HSE06 run on ordered Cs0.5Na0.5RuO4 (C2/m, #12) finished: calculated least direct gap = 1.59 eV
GGA-PBEsol run on Li6YLuAs4 (C2/m, #12), under biaxial strain of +3% in the (100) plane (remark: without LO-TO splitting) finished: highest zone-center phonon = 434 cm-1
HSE06 + spin-orbit coupling run on interface of Ge0.875Sn0.125 with Ge (substrate: Ge0.9Sn0.1(110)) finished: electron barrier from the first layer into the second = 0.0217 eV, hole barrier from the first layer into the second = 0.112 eV, calculated first layer's gap = 0.295 eV, calculated second layer's gap = 0.429 eV
r²SCAN run on lanthanum pentaborate (P2_1/c, #14) finished: bulk over shear modulus = 1.72, longitudinal sound speed = 6.75 km/s, transverse sound speed = 3.86 km/s, mean sound speed = 4.29 km/s, Debye temperature = 594 K, minimum lattice thermal conductivity = 1.7 W/(m K)
r²SCAN run on Sr2Cu3GaSn4 (P-4m2, #115) finished: wavelength (dip in reflectance) = 480 nm, reflectance (dip in reflectance) = 49 %
r²SCAN run on CsNaSnF6 (P312, #149) finished: hole mass (in the ab plane) = 18 m_e, hole mass (along c) = 7.2 m_e
AM05 run on Sr2LuPO6 (Fm-3m, #225) finished: formation energy = -3.0 eV/atom
r2SCAN+U run on FeAl4O7 (Cmcm, #63) finished: electron density of states mass = 0.45 m_e, effective density of conduction states at 300 K = 7.6e+18 per cm³, distance to the next conduction band of its spin = 0.68 eV, hole density of states mass = 29 m_e, effective density of valence states at 300 K = 4e+21 per cm³, distance to the next valence band of its spin = 0.01 eV
r²SCAN run on sapphire (aluminum oxide), F replacing O complexed with Ti replacing Al finished: transition level above valence band (+2/+1) = 3.01 eV, transition level above valence band (+1/0) = 4.75 eV, transition level above valence band (0/-2) = 6.70 eV
HSE06 run on AgPb2Br5 (C2/c, #15), pressure: 1 GPa finished: calculated smallest direct gap = 3.034 eV
r2SCAN+rVV10 run on C2H12Ga2N2 (P2_1/c, #14), pressure: 8 GPa finished: volume = 7 Å³/atom
r²SCAN run on BaAg2TiS4(010) surface (I222, #23), 2 S termination above BaAg2Ti finished: outer atoms move out from slab middle (S) = 0.09 Å
r2SCAN and HSE06 run on half-Heusler GdNiSb finished: highest polar longitudinal frequency = 180 cm-1
r²SCAN run on CsCe2(PO4)3 (R-3c) finished: field gradient Vzz (P) = -0.27 ×10²¹ V/m², field gradient's asymmetry (P) = 0.10
HSE06+D3 run on SnPO3F (P21/c) finished: magnetic moment = 0.0 μB/atom
HSE06 run on BaVO(H2PO4)(PO4)·H2O (P21/c) finished: calculated band gap = 3.9 eV
the Boltzmann equation for a metal (r2SCAN, scaled by Ziman's formula, with PBEsol's spin-orbit correction) run on Hf3CdN (Cmcm) finished: phonon-limited resistivity at 77 K by Ziman's formula in r2SCAN, with any correction for spin-orbit coupling = 7.92 μΩ cm
revTPSS run on WMoS3Se, sheet, +2% uniaxial strain in its plane, at right angles to a shortest lattice vector, other dimensions held finished: electron effective mass = 0.37 m_e
r2SCAN+rVV10 run on Cu0.35Ag0.65InTe2 (I-42d, #122), chemically disordered alloy finished: volume = 32 Å³/atom
PET-OMat-S (machine-learned potential) run on V5Fe3 (Cmmm) finished: formation energy = -0.2 eV/atom
r²SCAN run on YCu6Al6 (Immm, #71) finished: reflectance (450 nm) = 54 %, reflectance (550 nm) = 57 %, reflectance (633 nm) = 56 %, reflectance (650 nm) = 56 %
HSE06 run on Y6C3SeS2 (C2/m) finished: calculated band gap = 0.4 eV
r²SCAN run on CaZn2Al2Ge2 (P-6m2) finished: density = 4.28 g/cm³, energy above competing phases = 50 meV/atom, cohesive energy = 3.15 eV/atom, states at Fermi level = 0.09 per eV per atom
r²SCAN run on Y2AgAu (P4/mmm) finished: formation energy = -0.6 eV/atom
r²SCAN run on Np3CmO8 (P-1, #2), Np-237 Moessbauer spectrometry finished: mean isomer shift against NpAl2 = -12 mm/s
r²SCAN run on RaTiO3 (R3m, #160) finished: electronic permittivity by r2SCAN = 4.89
r2SCAN+rVV10 run on TlYS2 (R-3m, #166) finished: bulk modulus = 53 GPa
r2SCAN+rVV10 run on Sr3La2YTe6 (C2/m, #12) finished: elastic constant (C46) = -9.3 GPa
HSE06 run on Rb2InBiBr6 (R3, #146) finished: calculated band gap = 2.3 eV
r2SCAN+U run on NiAs2O6 (P-31m, #162) finished: rms displacement along one axis at 298 K (Ni) = 0.066 Å, rms displacement along one axis at 298 K (As) = 0.053 Å, rms displacement along one axis at 298 K (O) = 0.065 Å
r²SCAN run on Ba2AgCuS2F2 (P-4m2, #115) finished: energy above hull = 32 meV/atom, cohesive energy = 4.56 eV/atom, density = 5.65 g/cm³
r2SCAN + spin-orbit coupling run on La2Mg4CoPd (Amm2, #38) finished: spin magnetisation = 0.08 T